Calculations on tetragonal Mn4CoIr [No. 123] with r²SCAN yield a mass density of 9.79 g/cm^3, an energy relative to the most stable decomposition products of 23 meV per atom, a cohesion energy of 4.42 eV/atom and a N(E_F) of 0.21 per eV per atom.
Calculations on Mg2OS [Pmmn] with r²SCAN yield a mass density of 2.90 g/cm^3, an energy relative to the most stable decomposition products of 68 meV per atom and a cohesion energy of 4.56 eV/atom.
With r²SCAN, we obtain for tetragonal Ni5SnSi [No. 123] a mass density of 8.46 g/cm^3, an energy relative to the most stable decomposition products of 54 meV per atom, a cohesion energy of 4.73 eV/atom and a N(E_F) of 0.18 per eV per atom.
With r²SCAN, we obtain for AlB2-type ThSi2 a mass density of 7.81 g/cm^3, an energy relative to the most stable decomposition products of -30 meV per atom, a cohesion energy of 5.72 eV/atom and a N(E_F) of 0.43 per eV per atom. Experimentally, it has a density of 7.828 g/cm³ (hexagonal, X-ray).
With r2SCAN+rVV10, we obtain for amorphous (ZrO2)0.804(SiO2)0.138(Al2O3)0.058 (remark: a learned potential made the glass) a ρ of 4.923 g/cm^3, a Young modulus of 137.522 GPa, a cation coordination number (mean) of 5.990, a bond length averaged over all bonds of 2.069 Å and a ΔE_form of -3.513 eV/atom.
Calculations on monoclinic WOI2 [No. 6] with r2SCAN+rVV10 yield a mass density of 5.80 g/cm^3, an energy relative to the most stable decomposition products of 53 meV per atom, a cohesion energy of 4.41 eV/atom and a N(E_F) of 0.10 per eV per atom.
Calculations on amorphous Ge40Te60 (at.%) with r2SCAN+rVV10 (remark: a learned potential made the glass) yield a ρ of 5.505 g/cm^3, a Young modulus of 25.065 GPa, an average number of nearest neighbors per atom of 2.837, a bond length averaged over all bonds of 2.710 Å and a ΔE_form of 0.059 eV/atom.
Calculations on triclinic ZrMo4O14 [No. 2] with rev-vdW-DF2 yield a mass density of 4.08 g/cm^3.